First-principles data

With r²SCAN+rVV10, we obtain for Hf₄S₅ (Cm) a volume of the conventional unit cell of 661.3 Å³ and a number of atoms in the cell of 36.
Calculations on Zn2SSe (R-3m) with PBEsol yield a volume of the unit cell (hexagonal axes) of 409.3 Å³ and a number of formula units Z of 6.
Calculations on LuZnSn₂ (P4/nmm) with SevenNet-0 (machine-learned potential) yield a cell volume V (8 atoms) of 183.8 Å³ and a volume per atom of 22.97 Å³.
With r2SCAN, we obtain for MnAs₂ (I2₁2₁2₁) a cell volume V of 268.3 Å³ and a number of formula units Z of 4.